Simulation summary

[r2SCAN+rVV10 with HSE06 band edges] cubic rubidium calcium fluoride (100)/cubic lithium chloride (100) heterostructure: valence band offset of RbCaF3 with respect to LiCl = -2.83 eV, conduction band offset of RbCaF3 with respect to LiCl = -2.00 eV
[r2SCAN+U] MnNaCs2F6 in I4/mmm: magnetic moment = 0.40 μ_B/atom
[HSE06 hybrid DFT] Si33.33O66.67 glass, P substituting for O, mean across sites (remark: this method failed its lab check; a learned potential made the glass; HSE06 spreads holes too much in silica): effective U for charge state 0 = 2.26 eV
[r2SCAN meta-GGA] Nb6Ta3Ti in P2_1/m: magnetic moment = 0.00 μ_B/atom
[r2SCAN+rVV10] HgGeSe in P2_1/m, (001) slab: surface energy = 0.33 J/m²
[r2SCAN meta-GGA] Bi4O4Se3 in Amm2 (remark: no self-trapped carrier was found): STH binding energy = 0.00 eV
[r2SCAN meta-GGA] Ga2Y5Te in I4/mcm: average volume per atom = 26.6 Å3/atom
[r2SCAN+rVV10 shifted to the HSE06 gap] C22H28K2O14 in P-1: long-wavelength refractive index = 1.70, high-frequency relative permittivity = 2.89, index of refraction n for 589 nm light = 1.74, optical birefringence (λ → ∞) = 0.225, Δn(589 nm) = 0.257, νd = 21